Calculated properties

## ScNi2Rh (space group P4/mmm)
r²SCAN results
free-carrier plasma energy without interband screening: 4.67 eV
lowest plasmon excitation energy: 11.44 eV
solar absorptance of an opaque sample: 41 %
T_lum (film thickness 10 nm): 17 %
spectral width of the indefinite-permittivity range: 0.00 eV
absorptive part ε_2 of the interband dielectric function averaged from 800 to 2500 nm: 33